| compound | space group | method | result |
|---|---|---|---|
| Mg₄Pd₄Pt₅ | I4/m | r²SCAN | EFG tensor eigenvalue V_zz for Mg -0.56 ×10²¹ V/m²; η_Q(Mg) 0.32; unsigned quadrupole coupling constant (QCC) of Mg 2.70 MHz; frequency of the uppermost Mg NQR line 0.795 MHz; EFG tensor eigenvalue V_zz for Pd 2.99 ×10²¹ V/m²; η_Q(Pd) 0.39 |
| Au₇Cu₅Mg | Imm2 | r²SCAN | EFG tensor eigenvalue V_zz for Mg -0.70 ×10²¹ V/m²; η_Q(Mg) 0.33; unsigned quadrupole coupling constant (QCC) of Mg 3.38 MHz; frequency of the uppermost Mg NQR line 0.992 MHz |
| As₄MgRu₆ | P6̄m2 | r²SCAN | EFG tensor eigenvalue V_zz for Mg -0.08 ×10²¹ V/m²; η_Q(Mg) 0.00; unsigned quadrupole coupling constant (QCC) of Mg 0.370 MHz; frequency of the uppermost Mg NQR line 0.111 MHz |
| F₁₂InMn₃Tl₄ | Im3̄m | r2SCAN+U | EFG tensor eigenvalue V_zz for Tl -4.19 ×10²¹ V/m²; η_Q(Tl) 0.00; EFG tensor eigenvalue V_zz for Mn -1.76 ×10²¹ V/m²; η_Q(Mn) 0.00; unsigned quadrupole coupling constant (QCC) of Mn 14.0 MHz; frequency of the uppermost Mn NQR line 4.21 MHz |
| MnS₆V₃ | P6₃22 | r²SCAN | EFG tensor eigenvalue V_zz for Mn -2.30 ×10²¹ V/m²; η_Q(Mn) 0.09; unsigned quadrupole coupling constant (QCC) of Mn 18.4 MHz; frequency of the uppermost Mn NQR line 5.51 MHz; EFG tensor eigenvalue V_zz for S -3.32 ×10²¹ V/m²; η_Q(S) 0.72 |
| C₁₆H₂₂Fe₃N₂O₂₀P₄ | P1̄ | r2SCAN+rVV10 | EFG tensor eigenvalue V_zz for N 1.84 ×10²¹ V/m²; η_Q(N) 0.32; unsigned quadrupole coupling constant (QCC) of N 0.908 MHz; frequency of the uppermost N NQR line 0.753 MHz |
| MgP₂ | P4₃2₁2 | r²SCAN | EFG tensor eigenvalue V_zz for Mg -0.64 ×10²¹ V/m²; η_Q(Mg) 0.44; unsigned quadrupole coupling constant (QCC) of Mg 3.08 MHz; frequency of the uppermost Mg NQR line 0.891 MHz |
| AgGd₃O₆ | P1̄ | r²SCAN | EFG tensor eigenvalue V_zz for Ag 2.45 ×10²¹ V/m²; η_Q(Ag) 0.66 |
| C₈H₈DyNO₉ | P1̄ | r2SCAN+rVV10 | EFG tensor eigenvalue V_zz for N -3.10 ×10²¹ V/m²; η_Q(N) 0.88; unsigned quadrupole coupling constant (QCC) of N 1.53 MHz; frequency of the uppermost N NQR line 1.49 MHz |
| AgCaP | P4/nmm | r²SCAN | EFG tensor eigenvalue V_zz for P 4.62 ×10²¹ V/m²; η_Q(P) 0.00 |
| Ag₂CoF₆Zn | P2₁/c | r2SCAN+U | EFG tensor eigenvalue V_zz for Ag -2.94 ×10²¹ V/m²; η_Q(Ag) 0.18; EFG tensor eigenvalue V_zz for Zn 0.28 ×10²¹ V/m²; η_Q(Zn) 0.36; unsigned quadrupole coupling constant (QCC) of Zn 0.837 MHz; frequency of the uppermost Zn NQR line 0.245 MHz |
| Ga₂RuZr | P2₁/m | r²SCAN | EFG tensor eigenvalue V_zz for Zr -6.39 ×10²¹ V/m²; η_Q(Zr) 0.97; unsigned quadrupole coupling constant (QCC) of Zr 27.2 MHz; frequency of the uppermost Zr NQR line 7.22 MHz; EFG tensor eigenvalue V_zz for Ru 5.07 ×10²¹ V/m²; η_Q(Ru) 0.65 |
| ScMgAuSn | Pmmm | r²SCAN | EFG tensor eigenvalue V_zz for Sc -0.92 ×10²¹ V/m²; η_Q(Sc) 0.23; unsigned quadrupole coupling constant (QCC) of Sc 4.88 MHz; frequency of the uppermost Sc NQR line 1.04 MHz; EFG tensor eigenvalue V_zz for Mg -0.86 ×10²¹ V/m²; η_Q(Mg) 0.62 |
| MnO₈P₂ | C2/c | r2SCAN+U | EFG tensor eigenvalue V_zz for Mn 1.69 ×10²¹ V/m²; η_Q(Mn) 0.94; unsigned quadrupole coupling constant (QCC) of Mn 13.5 MHz; frequency of the uppermost Mn NQR line 3.60 MHz; EFG tensor eigenvalue V_zz for P 3.27 ×10²¹ V/m²; η_Q(P) 0.17 |
| ordered GaTeI₀.₅Cl₀.₅ | Cm | r2SCAN+rVV10 | EFG tensor eigenvalue V_zz for I 66.2 ×10²¹ V/m²; η_Q(I) 0.11; unsigned quadrupole coupling constant (QCC) of I 1101 MHz; frequency of the uppermost I NQR line 329 MHz; EFG tensor eigenvalue V_zz for Cl 18.9 ×10²¹ V/m²; η_Q(Cl) 0.00 |
| Cu₅O₈Zn | F4̄3m | r²SCAN | EFG tensor eigenvalue V_zz for Zn 1.24 ×10²¹ V/m²; η_Q(Zn) 0.00; unsigned quadrupole coupling constant (QCC) of Zn 3.67 MHz; frequency of the uppermost Zn NQR line 1.10 MHz |